{"compound": "CsSmS2", "space_group": "R-3m", "system": "(10-14) surface, ending in S over CsSm", "method": "r2SCAN+rVV10", "surface energy [J/m2]": 0.47}
{"compound": "MoZn15O16(22-1) slab", "space_group": "Cm", "method": "r²SCAN", "remark": "perhaps lowered by a distortion", "surface energy [J/m2]": 0.95}
{"compound": "NiIr4(10-11) slab", "space_group": "R-3m", "system": "slab thickness = 9.3 Å", "method": "GGA-PBEsol", "surface energy [J/m2]": 3.16}
{"compound": "Ga2Zn2Au7(010) slab", "space_group": "Imm2", "system": "slab thickness = 12.4 Å", "method": "HISS", "remark": "doubtful: it includes the strain energy of another functional's geometry", "surface energy [J/m2]": 0.68}
{"compound": "Ca2SrBaSi2O8(0001) slab", "space_group": "P-3", "method": "r²SCAN", "remark": "may be polar", "surface energy [J/m2]": 1.69}
{"compound": "Hf5Mg3O13(21-31) slab", "space_group": "R-3", "method": "r²SCAN", "surface energy [J/m2]": 1.20}
{"compound": "Rh8LiNa15F48(10-11) slab", "space_group": "P3", "method": "r²SCAN", "surface energy [J/m2]": 0.31}
{"compound": "Rh13Ni3(100) slab", "space_group": "Amm2", "method": "r²SCAN", "surface energy [J/m2]": 2.57}